Calculated properties

Q: What does PBEsol give for NbTiCN (space group P3m1, no. 156) (with the lattice vectors of NbWCN)?
A: The average nearest-neighbor distance is 2.195 Å and the mean bond length between the Ti site and its 6 nearest neighbours is 2.187 Å.

Task: estimate the PBEsol result for HfC (hafnium carbide) (space group Fm-3m, no. 225) (with the lattice vectors of TaC).
Answer: average nearest-neighbor distance 2.222 Å and mean bond length between the Hf site and its 6 nearest neighbours 2.222 Å

Q: What does PBEsol give for a (0 0 1)-oriented ZrNb surface (space group P21/m, no. 11) (film thickness 22.6 Å)?
A: The average nearest-neighbor distance is 2.800 Å, the vertical distance between the film's topmost and bottommost nuclei is 20.81 Å and the shortest nearest-neighbor distance is 2.733 Å.

Q: What does PBEsol give for a (11-20)-oriented CaInAlO4 surface (space group R3m, no. 160) (film thickness 8.5 Å)?
A: The average nearest-neighbor distance is 1.970 Å, the vertical distance between the film's topmost and bottommost nuclei is 7.483 Å and the shortest nearest-neighbor distance is 1.769 Å.

Task: estimate the PBEsol result for NaInSe2 (space group R-3m, no. 166) (-3.6% equibiaxial strain in (0001), other strain components zero).
Answer: average nearest-neighbor distance 2.763 Å, smallest first-neighbour distance of sodium 2.915 Å and maximum distance from Na to its first-shell neighbors 2.915 Å

Task: estimate the PBEsol result for Zr2HfC (space group P63/mmc) (on the lattice of Zr2RuC).
Answer: average nearest-neighbor distance 2.381 Å and mean bond length between the Hf site and its 6 nearest neighbours 2.860 Å

Q: What does PBE give for a (11-20)-oriented AuAg surface (space group R-3m, no. 166) (film thickness 7.3 Å)?
A: The average nearest-neighbor distance is 2.868 Å, the vertical distance between the film's topmost and bottommost nuclei is 5.835 Å and the shortest nearest-neighbor distance is 2.852 Å.

Task: estimate the rev-vdW-DF2 result for graphite (carbon) (space group P63/mmc, no. 194) ([1-100], [11-20] shear strain component = +1.5%).
Answer: average nearest-neighbor distance 1.417 Å, smallest first-neighbour distance of carbon 1.417 Å and maximum distance from C to its first-shell neighbors 1.430 Å